| compound | space group | functional | result |
|---|---|---|---|
| Rb2NbSeCl5 | I4mm | r2SCAN | cell volume (18 atoms) 527.2 Å³ |
| TiSi2O6 | Pbca | r2SCAN | cell volume 832.3 Å³; number of atoms in the cell 72 |
| Ti3In | Pm-3n | MACE-MPA-0 (machine-learned potential) | cell volume 145.4 Å³; number of formula units Z 2; volume per atom 18.17 Å³ |
| InAlCl6 | C2 | vdW-DF2 | cell volume 415.6 Å³; number of formula units Z 2; volume per atom 25.97 Å³ |
| NaAgSc2Se4 | P4/mmm | PBEsol | cell volume (Z = 1) 165.3 Å³ |
| Ca3MoO6 | P21/c | r2SCAN | cell volume 255.4 Å³; number of formula units Z 2; volume per atom 12.77 Å³ |
| Al5AgSeS7 | R3m | PBEsol | cell volume (hexagonal axes, Z = 3) 782.8 Å³ |
| Tl2Mg3Te4 | Ibam | r2SCAN+rVV10 | cell volume 1197 Å³; number of formula units Z 4 |
| W3MoSe2Te6 | Pm | PBE+D3(BJ) | cell volume 283.9 Å³; number of atoms in the cell 12 |
| ZrSi5N8 | I-4 | PBE | cell volume (28 atoms) 300.2 Å³ |
| RbTlIn2Cl4 | P2/m | HSE06 | cell volume 278.3 Å³; number of formula units Z 1 |
| MgCuS2 | P4mm | rev-vdW-DF2 | cell volume (Z = 3) 245.7 Å³ |
| C15 ScAl2 | Fd-3m | vdW-DF3-opt2 | cell volume (Z = 8) 429.1 Å³; volume per atom 17.88 Å³ |
| KB5C | P4mm | r2SCAN | cell volume (7 atoms) 70.00 Å³ |
| Zr3CuPd2Al3 | P-62m | optB88-vdW | cell volume (Z = 1) 157.0 Å³ |
| Ge2SiC | P-6m2 | optB86b-vdW | cell volume 86.19 Å³; number of atoms in the cell 4 |
| Ag4Ni5 | C2/m | EAM (force field) | cell volume 253.7 Å³; number of atoms in the cell 18 |
| Lu2CuFeO5 | R3m | r2SCAN+U | cell volume (hexagonal axes, Z = 3) 356.9 Å³ |
| Mg2SnPb3As4 | Pm | r2SCAN | cell volume (10 atoms) 263.4 Å³ |
| Ba3Nb2O8 | R-3 | r2SCAN | cell volume (hexagonal axes) 680.9 Å³; number of atoms in the cell 39 |
| Li3Pd4Sn11 | Amm2 | r2SCAN | cell volume (Z = 2) 756.4 Å³ |
| Li3Ag | Cmmm | r2SCAN+D3(BJ) | cell volume (Z = 2) 128.5 Å³; volume per atom 16.06 Å³ |
| BaSrIn2Sb2 | P-3m1 | PET-MAD-S 1.6 (machine-learned potential) | cell volume 208.6 Å³; number of atoms in the cell 6; volume per atom 34.77 Å³ |
| Zr2TaSnSe8 | Pm | r2SCAN+D3(BJ) | cell volume (Z = 1) 301.6 Å³ |